First-principles data

According to DFT (r2SCAN), Ti3CSe [Cmcm] has a Fermi velocity v_F (rms) of 0.28 ×10⁶ m/s, a logarithmic average phonon frequency ω_log of 24 meV, an Allen–Dynes root-mean-square phonon frequency ω_2 of 33 meV, a product λ⟨ω²⟩ of electron-phonon coupling strength and mean-square phonon energy of 390 meV², a λ-weighted median phonon energy of 27 meV and a ħω_max of 84 meV.
According to r2SCAN+U, Hg3VTe2F6 [C2/m] has a density-of-states mass of conduction electrons of 6.9 mₑ, an effective conduction band density of states (300 K) of 4.6e+20 cm⁻³, a gap to the next-higher conduction band in the same spin channel of 0.00 eV, an absolute energy difference between the majority- and minority-spin conduction band edges of 0.44 eV, an effective mass (holes) of 8.6 mₑ and a hole DOS mass m_dh of 5.8 mₑ.
According to DFT (r2SCAN), Ti3PdPt2In2Al [Amm2] has a Ti 3d PDOS at E_F (states/eV/Ti atom) of 0.34, a Pd 4d PDOS at E_F (states/eV/Pd atom) of 0.051, a Pt 5d PDOS at E_F (states/eV/Pt atom) of 0.20, an In 5s PDOS at E_F (states/eV/In atom) of 0.012, an In 5p PDOS at E_F (states/eV/In atom) of 0.050 and an Al 3p PDOS at E_F (states/eV/Al atom) of 0.057.
At the r2SCAN+rVV10 level, non-crystalline Si0.67Zr0.24B0.09O1.521N0.29 (remark: a learned potential made the glass) shows a harmonic specific heat at 500 K of 0.801 J g⁻¹ K⁻¹ and a harmonic specific heat at 600 K of 0.851 J g⁻¹ K⁻¹.
At the r2SCAN+rVV10 with HSE06 band edges level, the S vacancy in CdZn4Te4S [Imm2] shows an unpaired-electron count n_unp at a net charge of +2 of 0.00, an unpaired-electron count n_unp at a net charge of 0 of 0.00, an unpaired-electron count n_unp at a net charge of -1 of 1 and an unpaired-electron count n_unp at a net charge of -2 of 0.00.
At the r2SCAN+U level, AcNiRuO6 [P312] shows an unsigned on-site spin magnetic moment (Ru, w/ SOC) of 1.50 Bohr magnetons.
At the DFT (r2SCAN) level, Y2CoIrAl [Imm2] shows an yttrium site moment of -0.06 Bohr magnetons, a cobalt site moment of 1.22 Bohr magnetons and an iridium site moment of 0.11 Bohr magnetons.
At the r2SCAN + SOC level, TlBiS2 [R-3m] (remark: The undoped crystal's own electrons and holes change the coefficient by 10 μV/K or more up to 10¹⁸ per cm³ at 300 K, up to 10¹⁹ at 600 K and up to 10¹⁹ at 900 K, and the second set's often at heavier doping and lower temperature too. Those values, of which some even have their sign reversed, hang on the gap, and on giving electrons and holes the same relaxation time. r2SCAN usually makes a gap too narrow. HSE06 gives these bands a gap of 0.27 eV) shows a σ_aa/τ at zero doping and T = 300 K of 0.046 ×10¹⁸ per Ω m s, a σ_aa/τ at zero doping and T = 600 K of 0.41 ×10¹⁸ per Ω m s, a σ_aa/τ at zero doping and T = 900 K of 1.4 ×10¹⁸ per Ω m s, an intrinsic electrical conductivity in the c direction divided by the relaxation time at 300 K of 0.038 ×10¹⁸ per Ω m s, an intrinsic electrical conductivity in the c direction divided by the relaxation time at 600 K of 0.30 ×10¹⁸ per Ω m s and an intrinsic electrical conductivity in the c direction divided by the relaxation time at 900 K of 1.0 ×10¹⁸ per Ω m s.
According to DFT (r2SCAN), RuAl14 [P42/mnm] has a plasma energy ħω_p of 4.38 eV, a r.m.s. Fermi speed of 5.23 ×10⁵ m/s, a ρλ of 15.0 ×10⁻¹⁶ Ω m², a minimum plasma frequency of 4.27 eV, a largest intraband plasma frequency of 4.43 eV and a resistivity–mean free path product along the best axis of 14.6 ×10⁻¹⁶ Ω m².
At the DFT (r2SCAN) level, W4Mn3Cr5Ge2Si2 [Fmm2] shows a density of states within about 0.4 eV of the Fermi energy of 0.622 states/eV per atom, a spin polarization near the Fermi level of 3.02 %, a maximum local spin moment of 2.795 Bohr magnetons and an alloy formation enthalpy from the P4/mmm parent compounds W2Mn4GeSi and W2Cr4GeSi of -5.189 meV atom⁻¹.
According to r2SCAN+rVV10 with HSE06 band edges, Tm2O2S(0001) covered by GaGeTe(0001) (remark: 4f levels left out) has a valence band offset (GaGeTe relative to Tm2O2S) of 1.08 eV and a conduction band offset (GaGeTe relative to Tm2O2S) of -2.25 eV.
According to DFT (r2SCAN), calcium zirconate [Pbam] has a ΔE_hull of 27 meV atom⁻¹, an atomisation energy per atom of 6.83 eV per atom and a volumetric mass density of 4.55 g/cc. When CaZrO3 (perovskite type, Pnma) is measured, the density is 4.621 g/cm³ (X-ray cell volume).
At the r2SCAN+rVV10 level, BaInN [C2/m] shows a Ba 5d PDOS at E_F (states/eV/Ba atom) of 0.26, an In 5s PDOS at E_F (states/eV/In atom) of 0.010, an In 5p PDOS at E_F (states/eV/In atom) of 0.25 and a N 2p PDOS at E_F (states/eV/N atom) of 0.21.
According to DFT (r2SCAN), the 119Sn Mössbauer parameters of Ca3Rh4Sn13 [Pm-3n] has an average isomer shift relative to CaSnO3 or SnO2 of 2.22 mm/s.
According to AM05, Sc2ZrTiAg8 [I4/mmm] has a density of states within about 0.4 eV of the Fermi energy of 0.515 states/eV per atom, a spin polarization near the Fermi level of 8.11 % and a maximum local spin moment of 0.587 Bohr magnetons.
At the DFT (r2SCAN) level, Ni5Al [Cmmm] shows a magnetic moment of 0.4 μB per atom.